Compound	Symmetry	Functional	Result
Sr8Rh5	Pm-3m	r²SCAN	rigidity modulus 14.0 GPa; Young's modulus 37.3 GPa; Poisson ratio (ν) 0.34; volumetric mass density 5.29 g/cc; hydrostatic bulk modulus 37.8 GPa; universal anisotropic index 2.6
MgAg2Al	P4/mmm	r²SCAN	rigidity modulus 36.7 GPa; Young's modulus 96.6 GPa; Poisson ratio (ν) 0.32; volumetric mass density 6.53 g/cc; hydrostatic bulk modulus 87.7 GPa; universal anisotropic index 3.4
V6MnRu	Amm2	r²SCAN	rigidity modulus 67.6 GPa; Young's modulus 177 GPa; Poisson ratio (ν) 0.31; volumetric mass density 7.44 g/cc; hydrostatic bulk modulus 157 GPa
BaPd4P2	Cmmm	r²SCAN	rigidity modulus 23 GPa; Young's modulus 62 GPa
Mo2Te3Se	P21/m	r2SCAN+rVV10	rigidity modulus 30 GPa; Young's modulus 72 GPa
Sc4PS3	Cmmm	r²SCAN	rigidity modulus 63.9 GPa; Young's modulus 159 GPa; Poisson ratio (ν) 0.24; volumetric mass density 3.54 g/cc; hydrostatic bulk modulus 102 GPa; universal anisotropic index 0.73
SrCa2GeN	P4/mmm	r²SCAN	rigidity modulus 38.3 GPa; Young's modulus 93.1 GPa; Poisson ratio (ν) 0.22; volumetric mass density 3.55 g/cc; hydrostatic bulk modulus 54.2 GPa
Ta2ReFeAl2	Cmcm	r²SCAN	rigidity modulus 112 GPa; Young's modulus 284 GPa
BaPtBi	P-6m2	r2SCAN+rVV10	rigidity modulus 19.9 GPa; Young's modulus 53.6 GPa; Poisson ratio (ν) 0.34; volumetric mass density 9.74 g/cc; hydrostatic bulk modulus 51.6 GPa; universal anisotropic index 0.77
ZrCo4Rh	F-43m	r²SCAN	rigidity modulus 76.3 GPa; Young's modulus 203 GPa; Poisson ratio (ν) 0.33; volumetric mass density 9.21 g/cc; hydrostatic bulk modulus 203 GPa; universal anisotropic index 0.00
Sc3Ag2C	Cmmm	r²SCAN	rigidity modulus 28.5 GPa; Young's modulus 77.4 GPa; Poisson ratio (ν) 0.36; volumetric mass density 5.60 g/cc; hydrostatic bulk modulus 89.9 GPa; universal anisotropic index 2.7
Rb3HTe	Pm-3m	r2SCAN+rVV10	rigidity modulus 11.7 GPa; Young's modulus 28.3 GPa; Poisson ratio (ν) 0.21; volumetric mass density 3.75 g/cc; hydrostatic bulk modulus 16.0 GPa; universal anisotropic index 0.21
MgHf2Rh4Zn	R-3m	r²SCAN	rigidity modulus 80.0 GPa; Young's modulus 210 GPa; Poisson ratio (ν) 0.31; volumetric mass density 11.5 g/cc; hydrostatic bulk modulus 185 GPa; universal anisotropic index 0.04
SrRhTeO6	P-31c	r²SCAN	rigidity modulus 46.8 GPa; Young's modulus 122 GPa; Poisson ratio (ν) 0.30; volumetric mass density 5.42 g/cc; hydrostatic bulk modulus 94.9 GPa; universal anisotropic index 0.91
mercury sulfide (HgS)	Pnma	r²SCAN	rigidity modulus 10 GPa; Young's modulus 25 GPa
ordered MgTe0.5S0.5	I-42d	r2SCAN+rVV10	rigidity modulus 16.5 GPa; Young's modulus 44.4 GPa; Poisson ratio (ν) 0.35; volumetric mass density 3.16 g/cc; hydrostatic bulk modulus 48.6 GPa; universal anisotropic index 1.3